Computed values

Crystal & Space group & Theory & Remark & Result \\
\hline
SnMg₂As₂ & P3̄m1, No. 164 & r2SCAN+rVV10 & - & unit-cell volume (5 atoms) 117.6 Å³; volume per atom 23.51 Å³ \\
MnZrHfSi₂ & C2/m, No. 12 & DFT (r2SCAN) & - & unit-cell volume 319.5 Å³; number of atoms in the cell 20; volume per atom 15.97 Å³ \\
HfAg₂TeO₆ & Fm3̄m, No. 225 & PET-OMat-S+D3(BJ) (machine-learned potential) & - & unit-cell volume (40 atoms) 504.7 Å³; volume per atom 12.62 Å³ \\
Sn₂GaInBa₃ & Imm2, No. 44 & DFT (r2SCAN) & - & unit-cell volume 514.3 Å³; number of formula units Z 2 \\
TiSiC₂ & Cm, No. 8 & PET-OMat-S (machine-learned potential) & - & unit-cell volume (56 atoms) 666.2 Å³ \\
double perovskite TaInCa₂O₆ & - & DFT (r2SCAN) & - & unit-cell volume 249.6 Å³; number of atoms in the cell 20 \\
Al₆Pt₂CaSr & Amm2, No. 38 & hybrid DFT (HSE06) & - & unit-cell volume 405.2 Å³; number of atoms in the cell 20 \\
Ga₃AlMg₄S₁₀ & Cm, No. 8 & MACE-MPA-0+D3(BJ) (machine-learned potential) & - & unit-cell volume (36 atoms) 711.4 Å³ \\
USr₂Li₃S₆ & C2/m, No. 12 & DFT (r2SCAN) & - & unit-cell volume (24 atoms) 550.8 Å³ \\
SnIn₄ & C2/m, No. 12 & hybrid DFT (HSE06) & - & unit-cell volume (10 atoms) 268.0 Å³; volume per atom 26.80 Å³ \\
MoMnPAs & P3m1, No. 156 & MACE-MPA-0 (machine-learned potential) & not the ground state & unit-cell volume 56.83 Å³; number of formula units Z 1; volume per atom 14.21 Å³ \\
Zr₈Na₁₅ClO₂₄ & Cm, No. 8 & hybrid DFT (HSE06) & - & unit-cell volume (96 atoms) 1236 Å³ \\